formula	symmetry	case	theory	result	measured
Ba₄CaCu₂V₄F₂₈	C2	-	r2SCAN+U	average Bader charge of Ba 1.77 e; average Bader charge of Ca 1.71 e; average Bader charge of Cu 1.40 e; average Bader charge of V 2.27 e; average Bader charge of F -0.74 e	-
MnAg3	P4/mmm	(102) surface	DFT (r2SCAN)	vacuum work function 4.4 eV	-
CuAlBr4	P-42c	Tm on Cu's site	r2SCAN+rVV10 with HSE06 band edges	zero-phonon line (ZPL) for electron capture at q = +1 2.08 eV; reorganisation energy λ for electron capture by a centre of charge +1 1.24 eV; mean phonon energy Eph for capture of an electron by the +1 charge state 17 meV; lower bound on the Huang–Rhys factor S for electron capture in charge state +1 71.8; classical electron capture barrier ΔEb (initial charge +1) 0.14 eV; Eem (radiative e⁻ capture, initial charge +1) 0.84 eV	-
cotunnite HfO₂	Pnma	-	GW (G0W0 from HSE06)	energy at which optical absorption first reaches 10 per micrometre 6.874 eV; R at 589 nm 14.03 %; index of refraction n for 589 nm light 2.198; extinction coefficient at 589 nm 0.000; index of refraction n for 193 nm light 2.740; extinction coefficient at 193 nm 0.039	HfO2 (phase not stated): refractive index = 1.95 (infrared)
PdGeTeO6	P-31c	-	DFT (r2SCAN)	site-averaged Pd spin moment (incl. induced contributions) 1.92 μB	-
Tl₃TeO₃F₃	R3	-	DFT (r2SCAN)	calculated minimum direct band gap 3.200 eV	-
Li₂PtH₂	Immm	mobile electrons	HSE06 + spin-orbit coupling	S (600 K, doping 1e+18 cm⁻³) 11 μV/K; S (600 K, doping 1e+19 cm⁻³) 12 μV/K; S (600 K, doping 1e+20 cm⁻³) 12 μV/K; S (600 K, doping 1e+21 cm⁻³) 15 μV/K	-
ZrTa2Ga	Cmcm	-	DFT (r2SCAN)	calculated Eg^SOC 0.00 eV	-